Calculated properties

4H-BaRuO3 (space group P63/mmc), (10-11) surface by DFT (r2SCAN) => surface energy 1.11 J/m2
ZrTiTe3(11-22) surface (space group P-31c) by r²SCAN+rVV10 => surface energy 0.65 J/m2